{"compound": "Ni3ZrO5", "space_group": "Pc", "method": "PET-OMat, harmonic, on a structure that the potential relaxed and DFT didn't", "first phononic band gap edge ratio from a machine-learned interatomic potential (upper/lower, 1 when there is no gap)": 1.05, "vibrational zero-point energy calculated with a machine learning force field [meV/atom]": 59.0, "vibrational entropy at 298 K by a learned potential [J/(mol K)]": 180.0}
{"compound": "IrCr₅", "space_group": "P4/mmm", "system": "ε_biax = -2% in the (100) plane", "method": "PBEsol+DMFT", "coefficient of the T-linear term in the electronic heat capacity [mJ/(mol K²)]": 28.038}
{"compound": "CuNi₃ (100) surface", "space_group": "Imm2", "system": "4.9 Å thin film", "method": "PBEsol+DMFT", "coefficient of the T-linear term in the electronic heat capacity [mJ/(mol K²)]": 104.88}
{"compound": "Ga₂Fe₇La₃", "space_group": "R3̄m", "method": "r2SCAN meta-GGA", "E_above_hull [meV/atom]": 236, "energy of cohesion [eV/atom]": 4.18, "Fermi-level density of states [per eV per atom]": 0.61, "Sommerfeld constant without mass enhancement [mJ/(mol K²)]": 17.4, "crystallographic density D_x [g/cm³]": 7.50}